Calculated properties

Ga4SbAs3 (space group P-43m, No. 215), As on the Ga site (As_Ga), Δμ at the growth limit of lowest defect ΔHf by r2SCAN+rVV10 with HSE06 band edges (remark: further charges may be stable) => formation energy in the +2 charge state with the Fermi level at the valence band maximum 1.61 eV, formation energy in the +1 charge state with the Fermi level at the valence band maximum 1.70 eV, formation energy in the 0 charge state with the Fermi level at the valence band maximum 2.15 eV
PbCd2STe2 (space group Imm2, No. 44) by GGA-PBEsol => effective mass of electrons 0.38 m_0